Calculated properties

1. Na2LiNpCl8 (P2/m): r²SCAN+rVV10 Np local moment 2.18 μB
2. Fe3InSnS2 (R-3m): r2SCAN Fe local moment 2.46 μB, In local moment -0.07 μB, Sn local moment -0.10 μB
3. Fe2Pt8Cu (C2/m): r2SCAN Fe local moment 3.46 μB, Cu local moment 0.05 μB
4. TlCeBr6 (R-3): r²SCAN+rVV10 Tl local moment 0.17 μB, Ce local moment 0.35 μB, Br local moment 0.04 μB
5. NaLi2ZnF6 (C2/c): r2SCAN Zn local moment 0.30 μB
6. Li2V(CO3)(PO4) (P21): r²SCAN+U V local moment 1.53 μB
7. LiMnCrTi3(PO4)6 (R3): r²SCAN+U Mn local moment 4.33 μB, Cr local moment -2.38 μB
8. CsRu2O8 (R-3m): r2SCAN Ru local moment 0.20 μB
9. Ni2Pd6Au (C2/m): r2SCAN Ni local moment 1.19 μB, Au local moment 0.04 μB
10. K2MgPu2Se6 (C2/m): r²SCAN+rVV10 Pu local moment 4.18 μB
11. TaNi8 (I4/mmm): r2SCAN Ta local moment -0.10 μB
12. TlCeIn2Br6 (R3): r²SCAN+U Ce local moment 1.01 μB
13. Fe5CoSi2 (P-4m2): r2SCAN Co local moment 1.18 μB, Si local moment -0.08 μB
14. Rb2LiU2S6 (C2/m): r²SCAN+rVV10 U local moment 1.56 μB
15. Ti3CoBe8 (R3m): r2SCAN Co local moment 0.96 μB
16. SrEu2SbI3 (P4/mmm): r²SCAN+rVV10 Eu local moment 6.92 μB, Sb local moment -0.07 μB
17. KBaZnF6 (P312): r2SCAN Zn local moment 0.27 μB, F local moment 0.12 μB
18. Mo4Co2C (Fd-3m): r2SCAN Co local moment 1.04 μB
19. Zr3CoNiRhAl3 (P-6): r2SCAN Zr local moment -0.05 μB, Co local moment 0.95 μB, Rh local moment -0.04 μB
20. FeF3·9H2O (R3): r²SCAN+U+rVV10 Fe local moment 4.11 μB
21. Ba6P2N (P21/c): r²SCAN+rVV10 N local moment 0.03 μB
22. Pd6PtZn2 (P42/mnm): r2SCAN Pt local moment 0.10 μB
23. KCu2H3Se2O10 (C2/m): r²SCAN+U Cu local moment 0.75 μB
24. FeNi4Rh (P6/mmm): r2SCAN Fe local moment 3.26 μB, Ni local moment 0.87 μB, Rh local moment 0.70 μB